DFT results

optB88-vdW run on ordered NaBa0.5Sr0.5As (#115) finished: energy of mixing from NaSrAs and NaBaAs in the F-43m structure = 6.379 meV/atom